Calculated properties

- γ-brass Pt$_{2}$Zn$_{11}$: DFT (r2SCAN) distance to the convex hull 0.0 meV atom⁻¹, energy of cohesion 2.42 eV per atom, DOS(E$_{F}$) 0.11 per eV per atom, unenhanced Sommerfeld coefficient γ 3.4 mJ/(mol K²), mass per unit volume 10.01 g/cm^3, ΔH$_{f}$ (incl. SOC) -0.297 eV per atom
- LaY4Ag5 (space group P4/mmm): DFT (r2SCAN) distance to the convex hull 3 meV atom⁻¹, energy of cohesion 3.79 eV per atom, DOS(E$_{F}$) 0.62 per eV per atom, unenhanced Sommerfeld coefficient γ 14.5 mJ/(mol K²), mass per unit volume 6.99 g/cm^3